barium copper nitride BaCuN (C2/c)
functional: r2SCAN+SOC
remark: The undoped crystal's own electrons and holes change the coefficient by 10 μV/K or more up to 10²⁰ per cm³ at 300 K, up to 10²⁰ at 600 K and up to 10²¹ at 900 K, and the second set's often at heavier doping and lower temperature too. Those values, of which some even have their sign reversed, hang on the gap, and on giving electrons and holes the same relaxation time. r2SCAN can close a real gap. HSE06 gives these bands a gap of 0.55 eV
undoped Seebeck coefficient (best conducting, 300 K): -44 μV/K
undoped Seebeck coefficient (best conducting, 600 K): -61 μV/K
undoped Seebeck coefficient (best conducting, 900 K): -62 μV/K
undoped Seebeck coefficient (second, 300 K): -44 μV/K
undoped Seebeck coefficient (second, 600 K): -64 μV/K
undoped Seebeck coefficient (second, 900 K): -86 μV/K

indium gallium phosphide In$_3$GaP$_4$ (P3m1)
functional: PBEsol+D3(BJ)
volume: 23.8 Å³ per atom

yttrium hafnium zirconium nitride YHf$_2$Zr$_3$N$_6$ (C2/m)
functional: DFT (r2SCAN)
electrons per atom (filled shells, Y 4d): 1.7
band centre from the Fermi level (filled shells, Y 4d): -4.30 eV
electrons per atom (filled shells, Hf 5d): 2.3
band centre from the Fermi level (filled shells, Hf 5d): -4.77 eV
electrons per atom (filled shells, Zr 4d): 2.5
band centre from the Fermi level (filled shells, Zr 4d): -4.11 eV

HfGeSe$_3$ (Pnma)
functional: r2SCAN+rVV10
remark: without LO-TO splitting
top optical phonon: 240 cm⁻¹

cadmium nitride CdN$_6$ (C2)
functional: DFT (r2SCAN)
remark: doubtful
lattice constant b: 5.420 Å

strontium palladium phosphide SrPd$_3$P$_2$ (C2/m)
functional: DFT (r2SCAN)
reflectance (450 nm): 39 %
reflectance (550 nm): 42 %
reflectance (633 nm): 55 %
reflectance (650 nm): 56 %

magnesium hafnium oxide Mg$_2$HfO$_4$ (C2/m), Mg vacancy
functional: r2SCAN with HSE06 band edges
transition level above valence band (-1/-2): 1.97 eV
transition level below conduction band (-1/-2): 3.52 eV

neptunium nickel silicide NpNiSi$_3$ (I4mm)
functional: DFT (r2SCAN)
mean interband ε2 from 800 to 2500 nm: 34

intermetallic Ag$_7$In (Fm-3m)
functional: DFT-PBEsol
volume: 17.2 Å³ per atom

lanthanum ruthenium indium boride LaRu$_2$In$_2$B (P4/mmm)
functional: DFT (r2SCAN)
remark: metallic, and in good metals electrons carry most of the heat
electronic thermal conductivity by Wiedemann Franz at 300 K: 20 W/(m K)
bulk over shear modulus: 1.55
longitudinal sound speed: 5.32 km/s
transverse sound speed: 3.13 km/s
mean sound speed: 3.47 km/s
Debye temperature: 389 K
minimum lattice thermal conductivity: 0.91 W/(m K)

C$_5$H$_9$NO$_2$ (P2$_1$2$_1$2$_1$)
functional: r2SCAN+rVV10
elastic constant (C11): 53.2 GPa
elastic constant (C12): 17.0 GPa
elastic constant (C13): 9.4 GPa
elastic constant (C22): 27.4 GPa
elastic constant (C23): 12.7 GPa
elastic constant (C33): 28.0 GPa

strontium cobalt oxide Sr$_6$Co$_4$O$_{13}$ (C2/m)
functional: r2SCAN+U
bulk over shear modulus: 2.09
longitudinal sound speed: 6.03 km/s
transverse sound speed: 3.26 km/s
mean sound speed: 3.64 km/s
Debye temperature: 460 K
minimum lattice thermal conductivity: 1.3 W/(m K)

barium europium iodide Ba$_3$EuI$_8$ (I4/mmm)
functional: hybrid DFT (HSE06)
calculated band gap: 3.46 eV

rubidium lithium bromide Rb$_2$Li$_3$Br$_5$ (C2/m)
functional: r2SCAN+rVV10
mean Bader basin volume (Rb): 27.9 Å³
mean Bader basin volume (Li): 3.9 Å³
mean Bader basin volume (Br): 42.7 Å³

niobium indium antimonide NbInSb (Fddd)
functional: DFT (r2SCAN)
electrons per atom (filled shells, Sb 5s): 1.6
band centre from the Fermi level (filled shells, Sb 5s): -9.34 eV
electrons per atom (filled shells, Sb 5p): 3.2
band centre from the Fermi level (filled shells, Sb 5p): -2.99 eV

witherite (barium carbonate)
functional: hybrid DFT (HSE06)
electronic permittivity: 2.59
lowest optical vibration at Γ: 75 cm⁻¹
highest vibration at Γ, with the longitudinal shift: 1578 cm⁻¹

MnHC$_2$O$_3$ (P2$_1$/c)
functional: DFT (r2SCAN)
mean phonon frequency (Mn): 178 cm-1
mean phonon frequency (H): 1655 cm-1
mean phonon frequency (C): 907 cm-1
mean phonon frequency (O): 449 cm-1

Sc$_4$As$_3$Se (Cmmm)
functional: DFT (r2SCAN)
shear modulus: 63.0 GPa
Young's modulus: 154 GPa
Poisson ratio: 0.22
density: 4.91 g/cm³
hydrostatic bulk modulus: 91.5 GPa
universal anisotropy index: 0.35

intermetallic HfPtCu$_2$ (P4/mmm)
functional: BEEF-vdW
lowest optical phonon at the zone centre (negative if imaginary): 76.28 cm⁻¹

intermetallic Mg$_2$RhAg (P4/mmm)
functional: DFT (r2SCAN)
field gradient Vzz (Ag): 8.75 ×10²¹ V/m²
field gradient's asymmetry (Ag): 0.00

PbMg2SnO6 (R3)
functional: hybrid DFT (HSE06)
volume: 11.7 Å³ per atom

P-3m1 Ta2C(0001) on I4/mmm BaO2(001)
functional: r2SCAN+rVV10 with HSE06 band edges
remark: this method failed a lab check: a barrier's change between two metals on one substrate
electron barrier: 3.01 eV
hole barrier: 0.843 eV

intermetallic CaPt$_2$Zn$_2$ (I4/mmm)
functional: DFT (r2SCAN)
mean Bader basin volume (Ca): 13.6 Å³
mean Bader basin volume (Pt): 24.7 Å³
mean Bader basin volume (Zn): 14.4 Å³

CrB-type strontium monosilicide (Cmcm)
functional: DFT (r2SCAN)
resistivity times mean free path along worst axis: 95.3 ×10⁻¹⁶ Ω m²